| Compound | Space group | Method | Remark | Result |
|---|---|---|---|---|
| Cu₂F₈Pd | P2₁/c | r2SCAN+U | - | average Bader charge of Cu 1.47 e; average Bader charge of Pd 1.91 e; average Bader charge of F -0.61 e |
| Rh₂Sn₃ | P6₃/mmc | PET-MAD-S 1.6 (machine-learned potential) | without LO-TO splitting | highest-frequency Γ mode without LO–TO splitting 195 1/cm |
| Pb₂SSe | P3m1 | PET-MAD-S 1.6 (machine-learned potential) | - | lowest zone-center optical phonon frequency (negative if imaginary) 39.30 1/cm |
| BiCl₄Na | C2/c | r2SCAN+rVV10 | - | conduction-band effective mass 2.40 m_0 |